Simulation summary

formula	symmetry	system	theory	remark	result
V4MoIr5	P4/mmm, #123	-	r²SCAN	-	unscreened plasma energy of free electrons 6.20 eV; least unscreened plasma energy over polarisations 5.26 eV; lowest plasmon 12.74 eV; sunlight absorbed by an opaque piece 36 %; daylight through a 10 nm film 11 %; width of hyperbolic range 0.00 eV
Pb4SnS5	I4/mmm, #139	(110) facet	r²SCAN	-	surface energy 0.21 J/m2
LaRhCuZn	R3m, #160	-	r²SCAN	-	permittivity at 633 nm (ε1) -4.3; permittivity at 633 nm (ε2) 21
amorphous W50N39Si11	-	-	r²SCAN	a learned potential made the glass; this method failed its lab check	total thermal conductivity (600 K) 5.39 W/(m K)
Ca2MnBr6	-	neutral Br vacancy (next to 3 Ca) in a sheet, 27-atom cell	r²SCAN	-	height between the outermost atoms 3.355 Å; mean outward shift of the defect site's first shell of neighbours 0.332 Å; largest shift of a host atom 0.385 Å
SrRuTeO6	P312, #149	under uniaxial strain of -2.4% in the [0001] direction	r²SCAN	-	magnetic moment 0.22 μB/atom
CaCuScSeS2	Cmcm	holes	HSE06 + SOC	-	highest power factor over relaxation time (300 K) 9.4 ×10¹⁰ W/(m K² s); highest power factor over relaxation time (600 K) 28 ×10¹⁰ W/(m K² s); highest power factor over relaxation time (900 K) 44 ×10¹⁰ W/(m K² s)
InSe3	P1, #1	-	r²SCAN + SOC	The undoped crystal's own electrons and holes change the coefficient by 10 μV/K or more up to 10¹⁹ per cm³ at 900 K, and the second set's often at heavier doping and lower temperature too. Those values, of which some even have their sign reversed, hang on the gap, and on giving electrons and holes the same relaxation time. r2SCAN usually makes a gap too narrow. HSE06 gives these bands a gap of 1.38 eV	undoped conductivity over relaxation time (600 K) 0.0017 ×10¹⁸ per Ω m s; undoped conductivity over relaxation time (900 K) 0.050 ×10¹⁸ per Ω m s
V4GaAl4	I4/mmm, #139	-	r²SCAN	-	bulk modulus 110 GPa
ZnPb2HgS4	P-42m, #111	-	GGA-PBEsol	-	formation energy -0.35 eV/atom
ZnGaPS	Pmn2_1, #31	-	HSE	-	calculated band gap 2.85 eV
Zn3HgSSe2Te	Pmm2, #25	-	HSE	-	formation energy -0.67 eV/atom
Sc2Se3 (scandium(III) selenide)	Fddd, #70	under biaxial strain of -1% in the (001) plane	r²SCAN	-	energy relative to the unstrained cell 1.861 meV/atom; mean in-plane stress, positive in tension -1.157 GPa
CuAu9In2	P4/mmm, #123	-	r²SCAN	-	shear modulus 13.3 GPa; Young's modulus 38.6 GPa; Poisson ratio 0.45; density 16.2 g/cm³; hydrostatic bulk modulus 135 GPa; universal anisotropy index 0.57
Na2CaTiO4	I-42m, #121	-	r²SCAN	-	calculated least direct gap 4.41 eV
Sc3Ir2In3	P-62m, #189	-	r²SCAN	-	elastic constant (C11) 182 GPa; elastic constant (C12) 86.3 GPa; elastic constant (C13) 78.3 GPa; elastic constant (C33) 149 GPa; elastic constant (C44) 55.4 GPa